DFT results

orthorhombic TiNiSi (space group Pnma)
functional: r²SCAN
ρλ along the worst axis: 144 ×10⁻¹⁶ Ω m²

Mg₅Ca₇Ba (space group Imm2)
functional: r²SCAN
ρλ along the worst axis: 31.9 ×10⁻¹⁶ Ω m²

Sc2Ru4Ga3 (space group C2/m)
functional: r²SCAN
ρλ along the worst axis: 34.1 ×10⁻¹⁶ Ω m²

InAg₃La₂ (space group Fmmm)
functional: r²SCAN
ρλ along the worst axis: 18.7 ×10⁻¹⁶ Ω m²

NbRhGe (space group Pnma)
functional: r²SCAN
ρλ along the worst axis: 68.2 ×10⁻¹⁶ Ω m²

InAu₄Sb₂ (space group P-1)
functional: r²SCAN
ρλ along the worst axis: 25.6 ×10⁻¹⁶ Ω m²

NdNiGa2 (space group Cmmm)
functional: r²SCAN
ρλ along the worst axis: 45.6 ×10⁻¹⁶ Ω m²

Zr₂Hf₄Sc₃ (space group P-1)
functional: r²SCAN
ρλ along the worst axis: 35.7 ×10⁻¹⁶ Ω m²